K3Dy2YO6 (C2/m, monoclinic) by r²SCAN -> average atomic basin volume of potassium from Bader analysis 18.5 Å³, average atomic basin volume of dysprosium from Bader analysis 13.8 Å³, average atomic basin volume of yttrium from Bader analysis 12.7 Å³, average atomic basin volume of oxygen from Bader analysis 16.0 Å³